Simulation summary

## AlGeP (P3m1)
DFT-r2SCAN results
CV at 50 K: 11.4 J/(mol K)
CV at 100 K: 30.0 J/(mol K)
CV at 200 K: 54.3 J/(mol K)
CV at 298 K: 64.2 J/(mol K)
CV at 600 K: 72.0 J/(mol K)
CV at 1000 K: 73.8 J/(mol K)

## Co2Ge3 (C2/c)
DFT-r2SCAN results
energy above the convex hull: 99 meV atom⁻¹
cohesive energy per atom: 4.20 eV/atom
DOS at EF: 0.34 per eV per atom
Sommerfeld constant without mass enhancement: 4.05 mJ/(mol K²)
density: 7.61 g/cm^3